KBrCl (space group C2/m, monoclinic) by hybrid DFT (HSE06) => calculated E_gap 3.6 eV
ordered Sr₀.₅Ca₀.₅ (space group Pmmn, orthorhombic) by DFT (r2SCAN) => elastic stiffness constant C44 13.6 GPa, elastic stiffness constant C55 4.9 GPa, elastic stiffness constant C66 17.2 GPa
Pb₂ZnNpO₆ (space group P2₁/c, monoclinic) by r2SCAN+U => hull distance 52 meV per atom, calculated density 9.66 g/cm3
Fe₃Co₃Ge₂ (space group Pmmm, orthorhombic) by DFT (r2SCAN) => main component V_zz of the EFG tensor at Ge 4.32 ×10²¹ V/m², Ge-site field-gradient asymmetry parameter 0.46, Ge quadrupolar coupling magnitude 20.5 MHz, max. NQR freq. (Ge) 3.36 MHz
ordered Sn₀.₅Ge₀.₅O (space group Pc, monoclinic), (010) plane strained biaxially by +1%, remaining dimensions unchanged by r2SCAN+rVV10 => nearest-neighbor distance averaged over all atoms 1.963 Å, minimum first-shell distance around Ge 1.888 Å, longest Ge bond length in the first coordination shell 1.938 Å
Y4O3(O2)3 (space group P2/m), (001) surface by r2SCAN+rVV10 => surface energy σ 0.6 J/m^2
Pu₂OSeBr₂ (space group Pmc2₁, orthorhombic) by hybrid DFT (HSE06) => calculated smallest direct band-gap energy E_g,dir 1.94 eV
(101̄0)-oriented Sr₂PtIn₆ surface (space group P3̄m1, trigonal), slab thickness = 11.4 Å by DFT (r2SCAN) => E_vac − E_F 3.1 eV
TiGeO₃ (space group I4/m, tetragonal) by r2SCAN+U+rVV10 shifted to the HSE06 gap => calculated onset energy in excess of the band gap E_g 1.01 eV, lowest photon energy with direct absorption coefficient α_dir ≥ 10 μm⁻¹ 3.99 eV, absorption coefficient at 589 nm from direct transitions 0.00 per μm, maximum theoretical PV efficiency for a 0.5-micrometer-thick absorber (direct absorption only) 4.8 %
amorphous silica/TaZr interface by DFT (r2SCAN) (remark: a learned potential made the glass) => EWF 3.662 eV, vacuum WF of the gate electrode with the dielectric removed 3.393 eV, unrelaxed W_sep 2.770 J/m^2
(100)-oriented La₂₁Fe₈C₁₂Bi₇ surface (space group Fm3̄m, cubic), top layer 2 C, then 4 La and, on the other side, top layer La₅Bi₅, then 2 C by DFT (r2SCAN) => mean specific surface energy 0.82 J/m^2, mean direction-averaged surface stress (tensile positive) 1.0 N/m
Ti5Co4Ag (space group P4/mmm) by r2SCAN + SOC => local orbital moment on Ag for spin quantisation along the c axis 0.002 Bohr magnetons, orbital magnetic moment of silver with spins along the a axis -0.005 Bohr magnetons
TaVPt₄ (space group Pmmm, orthorhombic) by DFT (r2SCAN) => calculated density 18.41 g/cm3, formation energy ΔE_cp relative to the most competing phases 41 meV per atom, cohesion energy 6.56 eV/atom, N(E_F) 0.48 per eV per atom
SrPbSO₆ (space group P312, trigonal) by PET-OMat-S (machine-learned potential) => Hill shear modulus 42.32 GPa, Hill-averaged Young's modulus 109.4 GPa, stiffness matrix element C11 193.4 GPa, stiffness matrix element C12 102.4 GPa, stiffness matrix element C13 40.71 GPa, stiffness matrix element C33 103.7 GPa
K₂BaHgSb₂ (space group Pmc2₁, orthorhombic) by r2SCAN+rVV10 => conduction-band effective mass 0.10 mₑ
Sc4Ir7Ge6 (space group Im-3m) by DFT (r2SCAN) => calculated E_gap 0.0 eV